a (110)-oriented tetragonal dinickel nitride surface [P4/mmm] was studied in r²SCAN, where its adsorption energy of F by r2SCAN equals 0.083 eV.
Within r²SCAN, a (100)-oriented cubic Ti3AuO surface [Pm-3m] is found to have an adsorption energy of F by r2SCAN of -2.679 eV.